DFT results

compound	symmetry	system	theory	peak directionally averaged thermoelectric power factor for holes, predicted by a model fit to full matrix elements [μW/(cm K²)]
WS2	P63/mmc, #194	carriers: holes	a model fitted to full electron-phonon transport (PBEsol, on bands fitted to HSE06's)	51